DFT results

Task: estimate the r2SCAN meta-GGA result for Ta3V8W in P3m1.
Answer: elastic tensor component C11 336 GPa, elastic tensor component C12 158 GPa, elastic tensor component C13 172 GPa, elastic tensor component C33 311 GPa, elastic tensor component C44 73.6 GPa and elastic tensor component C14 -1.4 GPa